{"compound": "Ag2InO4", "space_group": "I41/a, #88", "method": "MACE-MPA-0 (machine-learned potential)", "unit cell volume (28 atoms) [Å³]": 347.7}